First-principles data

crystal & symmetry & functional & result \\
\hline
CuAsSe2 & Pna21 & r²SCAN & principal component of the electric field gradient at the copper site -0.82 ×10²¹ V/m²; asymmetry parameter η of the Cu EFG tensor 0.41; unsigned quadrupole coupling constant (QCC) of Cu 4.38 MHz; highest nuclear quadrupole resonance frequency of copper 2.25 MHz; principal component of the electric field gradient at the arsenic site -13.4 ×10²¹ V/m²; asymmetry parameter η of the As EFG tensor 0.55 \\
CrFeSb4 & P2/m & r²SCAN & principal component of the electric field gradient at the chromium site -2.34 ×10²¹ V/m²; asymmetry parameter η of the Cr EFG tensor 0.15; unsigned quadrupole coupling constant (QCC) of Cr 8.47 MHz; highest nuclear quadrupole resonance frequency of chromium 4.25 MHz; principal component of the electric field gradient at the iron site -8.68 ×10²¹ V/m²; asymmetry parameter η of the Fe EFG tensor 0.60 \\
La6FeAu2 & P21/c & r²SCAN & principal component of the electric field gradient at the iron site 2.96 ×10²¹ V/m²; asymmetry parameter η of the Fe EFG tensor 0.39 \\
CaSb3 & P-1 & r2SCAN+rVV10 & principal component of the electric field gradient at the calcium site 0.84 ×10²¹ V/m²; asymmetry parameter η of the Ca EFG tensor 0.89; unsigned quadrupole coupling constant (QCC) of Ca 0.828 MHz; highest nuclear quadrupole resonance frequency of calcium 0.162 MHz \\
Lu2Ir3Si5 & Ibam & r²SCAN & principal component of the electric field gradient at the lutetium site 11.6 ×10²¹ V/m²; asymmetry parameter η of the Lu EFG tensor 0.53; unsigned quadrupole coupling constant (QCC) of Lu 979 MHz; highest nuclear quadrupole resonance frequency of lutetium 204 MHz \\
FrLiCdPo2 & I-4m2 & r2SCAN+rVV10 & principal component of the electric field gradient at the cadmium site 1.19 ×10²¹ V/m²; asymmetry parameter η of the Cd EFG tensor 0.00; principal component of the electric field gradient at the polonium site -50.0 ×10²¹ V/m²; asymmetry parameter η of the Po EFG tensor 0.64 \\
HfZr2NiPd3As4 & Pm & r²SCAN & principal component of the electric field gradient at the hafnium site -6.61 ×10²¹ V/m²; asymmetry parameter η of the Hf EFG tensor 0.08; unsigned quadrupole coupling constant (QCC) of Hf 539 MHz; highest nuclear quadrupole resonance frequency of hafnium 115 MHz; principal component of the electric field gradient at the nickel site 3.84 ×10²¹ V/m²; asymmetry parameter η of the Ni EFG tensor 0.38 \\
NbZn7 & Fm-3m & r²SCAN & principal component of the electric field gradient at the niobium site 0.00 ×10²¹ V/m² \\
C2H8BrN & C2/c & r2SCAN+rVV10 & principal component of the electric field gradient at the nitrogen site 2.34 ×10²¹ V/m²; asymmetry parameter η of the N EFG tensor 0.95; unsigned quadrupole coupling constant (QCC) of N 1.16 MHz; highest nuclear quadrupole resonance frequency of nitrogen 1.14 MHz; principal component of the electric field gradient at the bromine site -4.54 ×10²¹ V/m²; asymmetry parameter η of the Br EFG tensor 0.24 \\
AcPO4 & P21/c & r²SCAN & principal component of the electric field gradient at the actinium site 20.6 ×10²¹ V/m²; asymmetry parameter η of the Ac EFG tensor 0.66; principal component of the electric field gradient at the phosphorus site -0.93 ×10²¹ V/m²; asymmetry parameter η of the P EFG tensor 0.99 \\
Na2TlHgF8 & P-1 & r²SCAN & principal component of the electric field gradient at the sodium site 0.36 ×10²¹ V/m²; asymmetry parameter η of the Na EFG tensor 0.64; unsigned quadrupole coupling constant (QCC) of Na 0.897 MHz; highest nuclear quadrupole resonance frequency of sodium 0.478 MHz; principal component of the electric field gradient at the thallium site 39.0 ×10²¹ V/m²; asymmetry parameter η of the Tl EFG tensor 0.59 \\
Sr2Ir2Sn & C2/c & r²SCAN & principal component of the electric field gradient at the strontium site 9.23 ×10²¹ V/m²; asymmetry parameter η of the Sr EFG tensor 0.78; unsigned quadrupole coupling constant (QCC) of Sr 68.1 MHz; highest nuclear quadrupole resonance frequency of strontium 10.8 MHz; principal component of the electric field gradient at the tin site -16.6 ×10²¹ V/m²; asymmetry parameter η of the Sn EFG tensor 0.21 \\